NaCrSe2 (space group R-3m) by r²SCAN+rVV10 (remark: the magnetic order is undecided) => magnetic moment per formula unit 3.0 μB
Mn5GeSi2 (space group Amm2) by r2SCAN => total spin moment 14.34 μB/formula unit
Ti3O3N2 (space group Cmcm, orthorhombic) by PBEsol => magnetic moment 0.00 μB per formula unit
La4CoIr3Ge4 (space group I-42m) by r2SCAN (remark: another spin order may be lower) => magnetic moment per formula unit 0.95 μB
KICl2 (potassium iododichloride) (space group P6_3/mmc, hexagonal) by r2SCAN => magnetic moment 0.00 μB per formula unit
Ta2MoH2 (space group C2/m, monoclinic) by PBEsol => total magnetic moment 0.00 μB per formula unit
BaSrCrTaO6 (space group F-43m) by HSE12 (remark: not the ground state) => net magnetic moment 3.0 μB per formula unit
Rh3CuSn2 (space group P-3m1, trigonal) by r2SCAN => magnetic moment per formula unit 0.00 μB
Ru3AgNi2 (space group P3m1, trigonal) by PBEsol (remark: another spin order may be lower) => magnetic moment 0.60 μB/formula unit
Ba2AgAu6 (space group P2/m) by r2SCAN => net moment per formula unit 0.00 μB
ZnIr2Te4 (space group Fd-3m, cubic) by r²SCAN+rVV10 => magnetic moment 0.00 μB per formula unit
Pb2NbTiO6 (space group P4/mmm, tetragonal) by HSEsol (remark: another spin order may be lower) => total magnetic moment per formula unit 0.65 μB
Cs2SnO3 (cesium stannate) (space group Cmcm, orthorhombic) by r²SCAN+rVV10 => magnetic moment 0.00 μB/formula unit
BaCuO2 (space group Cmcm) by r2SCAN (remark: other calculations of this phase find no net moment) => net magnetic moment 1.0 μB/formula unit
Zr3InC2Bi (space group P2_1/m, monoclinic) by r2SCAN => magnetic moment 0.00 μB per formula unit
Fr4SrCdTe4 (space group I222) by r²SCAN+rVV10 => total magnetic moment 0.00 μB per formula unit